{"compound": "K3MgCd2Cl9", "space_group": "P-3m1, trigonal", "method": "r2SCAN+rVV10", "hull distance [meV/atom]": 54, "cohesive energy of the solid [eV atom⁻¹]": 3.19, "theoretical density [g/cm^3]": 2.89}
{"compound": "ScZrPd", "space_group": "P4mm", "method": "DFT-r2SCAN", "number of electrons in occupied 3d states per Sc atom": 1.7, "barycentre of the filled part of the Sc 3d band referenced to the Fermi energy [eV]": -2.03, "number of electrons in occupied 4d states per Zr atom": 3.1, "barycentre of the filled part of the Zr 4d band referenced to the Fermi energy [eV]": -1.44, "number of electrons in occupied 4d states per Pd atom": 9.3, "barycentre of the filled part of the Pd 4d band referenced to the Fermi energy [eV]": -3.69}
{"compound": "Ti2Mn2RhIrGa2", "space_group": "P-4m2, tetragonal", "system": "193Ir nuclear gamma resonance (NGR) spectrum", "method": "DFT-r2SCAN", "Ir isomer shift relative to Ir metal [mm/s]": 0.65}
{"compound": "C8H12S4", "space_group": "P-1, triclinic", "system": "under 3 GPa pressure", "method": "r2SCAN+D4", "average electron effective mass [m₀]": 1.74}
{"compound": "NaInP2O7", "space_group": "C2", "method": "DFT-r2SCAN", "hull distance [meV/atom]": 9, "cohesive energy of the solid [eV atom⁻¹]": 5.09, "theoretical density [g/cm^3]": 3.92}
{"compound": "Sr8AuGa2", "space_group": "Cm", "method": "DFT-r2SCAN", "average Bader volume of Sr [Å^3]": 33.1, "average Bader volume of Au [Å^3]": 62.2, "average Bader volume of Ga [Å^3]": 67.5}
{"compound": "Heusler Rh2MnSn", "space_group": "Fm-3m, cubic", "method": "DFT-r2SCAN", "magnitude of m_s(Rh) with SOC [Bohr magnetons]": 0.51, "magnitude of m_s(Mn) with SOC [Bohr magnetons]": 4.01, "net spin moment μ_S from a spin-orbit calculation [μB per formula unit]": 5.02}
{"compound": "SrAg2F4", "space_group": "C2/m, monoclinic", "method": "DFT-r2SCAN", "electron density-of-states effective mass [m₀]": 0.65, "conduction-band effective DOS at room temperature [per cm³]": 1.3e+19, "energy separation to the next conduction band [eV]": 4.02, "hole effective mass [m₀]": 20, "valence band DOS mass [m₀]": 19, "effective valence band density of states (300 K) [per cm³]": 2.2e+21}
{"compound": "ordered GaSe0.5S0.5", "space_group": "P3m1, trigonal", "system": "+1% uniaxial strain parallel to [1-100]", "method": "r2SCANh", "theoretical min. direct gap [eV]": 2.243}
{"compound": "Sc2TaWC4", "space_group": "P2/m, monoclinic", "method": "DFT-r2SCAN", "remark": "metallic, and in good metals electrons carry most of the heat", "bulk-to-shear modulus ratio": 1.30, "longitudinal wave speed c_L [km/s]": 7.55, "speed of sound (transverse waves) [km/s]": 4.65, "Debye sound velocity v_D [km/s]": 5.13, "θ_Debye [K]": 679, "minimum phonon thermal conductivity [W/mK]": 1.9}
{"compound": "LuTaS4", "space_group": "C2/c, monoclinic", "system": "+1.5% strain along [001], no Poisson relaxation", "method": "DFT-HSE06", "theoretical min. direct gap [eV]": 1.462, "E_strain [meV/atom]": 2.446, "uniaxial stress (tension positive) [GPa]": 2.453}
{"compound": "CoCrTe2", "space_group": "P2_1/c, monoclinic", "method": "r2SCAN+rVV10", "orbital-resolved DOS at E_F for Co 3d (eV⁻¹ per Co atom)": 0.23, "orbital-resolved DOS at E_F for Cr 3d (eV⁻¹ per Cr atom)": 0.14, "orbital-resolved DOS at E_F for Te 5s (eV⁻¹ per Te atom)": 0.002, "orbital-resolved DOS at E_F for Te 5p (eV⁻¹ per Te atom)": 0.082}
{"compound": "Ba3Y2TcO9", "space_group": "P-3m1, trigonal", "method": "DFT-HSE06", "largest absolute integrated magnetization in any Tc atomic sphere [Bohr magnetons]": 0.54}
{"compound": "Cr3Pd12Au", "space_group": "P4/mmm", "method": "DFT-r2SCAN", "N(E_F) with SOC [per eV per atom]": 1.34}
{"compound": "Ag2SiSe2S", "space_group": "Cmc2_1, orthorhombic", "method": "MACE-MPA-0 (machine-learned potential)", "incompressibility [GPa]": 38}
{"compound": "ordered Ba0.5Ca0.5CO3", "space_group": "C2/c, monoclinic", "method": "DFT-HSE06", "theoretical direct gap E_g^dir [eV]": 6.83, "theoretical E_g (with SOC) [eV]": 6.75}